Computed values

* RuAl4Ni5 (P3m1): r2SCAN (remark: doubtful) unit cell volume (Z = 1) 126.4 Å³, volume per atom 12.64 Å³
* tetragonal PF$_{4}$Cl (P4/nmm): LDA unit cell volume (Z = 2) 163.4 Å³